Simulation summary

We ran PBE+U on V<sub>2</sub>InSe<sub>2</sub>O<sub>10</sub> in #1 (remark: another spin order may be lower) and found that its magnetic moment is 3.0 μB per formula unit. When Y2Th4O11 in Cm is calculated with r²SCAN, the magnetic moment is 0.00 μB per formula unit. We ran GGA-PBEsol on Gd6Cu2ZnAg3 in I4mm (remark: another spin order may be lower) and found that its magnetic moment is 43.12 μB per formula unit. When hexagonal lithium phosphide in #194 is calculated with r²SCAN, the magnetic moment is 0.00 μB per formula unit. We ran r²SCAN+rVV10 on TaV<sub>3</sub>C<sub>2</sub> in #74 and found that its magnetic moment is 0.00 μB per formula unit. We ran MS-B86bl on LaFeGa<sub>3</sub> in #107 (remark: another spin order may be lower) and found that its magnetic moment is 2.57 μB per formula unit. We ran r²SCAN+U+rVV10 on SrLaFeTiO<sub>6</sub> in #216 and found that its magnetic moment is 0.00 μB per formula unit. When Ga<sub>2</sub>GeO<sub>5</sub> in #58 is calculated with r²SCAN+rVV10, the magnetic moment is 0.00 μB per formula unit. When Rb<sub>3</sub>YNp<sub>2</sub>S<sub>6</sub> in #12 is calculated with r²SCAN+rVV10, the magnetic moment is 8.00 μB per formula unit. We ran optB88-vdW on cubic perovskite strontium cobaltite in #221 and found that its magnetic moment is 2.56 μB per formula unit. When CuPt3O4 in Pm-3n is calculated with r²SCAN (remark: the magnetic order is undecided), the magnetic moment is 0.13 μB per formula unit. When ScNiC in #131 is calculated with r²SCAN, the magnetic moment is 0.00 μB per formula unit. When InMnGaF<sub>6</sub> in #149 is calculated with r²SCAN+rVV10, the magnetic moment is 5.00 μB per formula unit. We ran r²SCAN+rVV10 on Ba2Hg2Zn in Immm and found that its magnetic moment is 0.00 μB per formula unit. We ran r²SCAN on RbSc<sub>3</sub>S<sub>4</sub> in #194 and found that its magnetic moment is 0.00 μB per formula unit. When Zn<sub>4</sub>MnS<sub>5</sub> in #156 is calculated with r²SCAN, the magnetic moment is 0.00 μB per formula unit. When Ni<sub>2</sub>CuAl in #139 is calculated with r²SCAN, the magnetic moment is 0.00 μB per formula unit. We ran r²SCAN on Y<sub>2</sub>MnAl<sub>3</sub> in #166 and found that its magnetic moment is 3.55 μB per formula unit. We ran r²SCAN on BeB12H10 in C2/c and found that its magnetic moment is 0.00 μB per formula unit. When Cu6SiO8 in F-43m is calculated with DFT-LDA, the magnetic moment is 0.00 μB per formula unit. We ran r²SCAN+rVV10 on NaPbBiSe<sub>3</sub> in #6 and found that its magnetic moment is 0.00 μB per formula unit. When Au<sub>2</sub>GeP<sub>2</sub> in #109 is calculated with r²SCAN, the magnetic moment is 0.00 μB per formula unit. We ran r²SCAN+U+rVV10 on MnThI<sub>6</sub> in #146 and found that its magnetic moment is 0.00 μB per formula unit. We ran GGA-PBE on MgMnAs<sub>2</sub> in #160 (remark: another spin order may be lower) and found that its magnetic moment is 3.0 μB per formula unit. We ran HSE06+D3 on NaCaBi in #62 and found that its magnetic moment is 0.00 μB per formula unit. We ran r²SCAN on PbFe2F8 in I422 and found that its magnetic moment is 0.00 μB per formula unit. We ran r²SCAN on SrAs<sub>2</sub>S<sub>4</sub> in #1 and found that its magnetic moment is 0.00 μB per formula unit. When perovskite rubidium cobalt fluoride is calculated with SCAN, the magnetic moment is 0.00 μB per formula unit. When Sc<sub>8</sub>Fe<sub>2</sub>Au in #12 is calculated with r²SCAN, the magnetic moment is 0.00 μB per formula unit. When LiBe4BN4 in Pmmn is calculated with r²SCAN, the magnetic moment is 0.00 μB per formula unit. When Hf<sub>5</sub>Al<sub>3</sub> in #193 is calculated with r²SCAN+rVV10 (remark: the magnetic order is undecided), the magnetic moment is 0.54 μB per formula unit. When VAu6Zn in P4/mmm is calculated with r²SCAN, the magnetic moment is 0.00 μB per formula unit.